DFT-PBEsol run on MnBi2O6 in P-31m, constrained to the MgBi2O6 lattice finished: density of states within about 0.2 eV of the Fermi energy = 0.579 states/eV per atom, DOS spin polarization near E_F = 33.57 %, highest spin magnetic moment among all atomic sites = 2.149 μB
DFT-r2SCAN run on InYO2 in P63/mmc finished: density of states within about 0.2 eV of the Fermi energy = 0.195 states/eV per atom
DFT-HSE06 run on Sc2TiC2 in C2/c, constrained to the Sc2VC2 lattice finished: density of states within about 0.2 eV of the Fermi energy = 0.210 states/eV per atom
DFT-r2SCAN run on L12 NbCo3 in Pm-3m, +1.6% strain along the [001] axis, no transverse cell relaxation finished: density of states within about 0.2 eV of the Fermi energy = 0.789 states/eV per atom, mean Fermi velocity ⟨v_F⟩ = 2.873 10⁵ m/s, energy difference ΔE with respect to the unstrained lattice = 3.335 meV/atom, uniaxial stress (tension positive) = 6.109 GPa
DFT-PBEsol run on Co3CuAl4 in P2/m, (110) face, 9.2 Å thin film finished: density of states within about 0.2 eV of the Fermi energy = 0.665 states/eV per atom
HSE03 run on Ca2Sn2GeP in P4mm finished: density of states within about 0.2 eV of the Fermi energy = 0.358 states/eV per atom
AM05 run on Ag9Li in P4/mmm (remark: doubtful) finished: density of states within about 0.2 eV of the Fermi energy = 0.258 states/eV per atom
DFT-HSE06 run on La2Au6Zn in P-3m1 finished: density of states within about 0.2 eV of the Fermi energy = 0.361 states/eV per atom
vdW-DF-C09 run on Pt6Cu5Sb, thin (001)-oriented layer, film thickness ~12 Å, plane indexed on the ordered lattice, Au replacing the outermost Cu atoms finished: density of states within about 0.2 eV of the Fermi energy = 0.466 states/eV per atom
DFT (LDA) run on Ti2InN in R3m, under biaxial strain of -4.5% in the (11-20) plane finished: density of states within about 0.2 eV of the Fermi energy = 0.516 states/eV per atom, mean Fermi velocity ⟨v_F⟩ = 2.830 10⁵ m/s
DFT-HSE06 run on TiZnCd2 in P4/mmm (remark: doubtful: a missing or small moment may come from starting with too little spin, or none) finished: density of states within about 0.2 eV of the Fermi energy = 0.718 states/eV per atom, mean Fermi velocity ⟨v_F⟩ = 4.110 10⁵ m/s
PBEsol+SOC run on Mg3YTe4 in Cmmm finished: density of states within about 0.2 eV of the Fermi energy = 0.370 states/eV per atom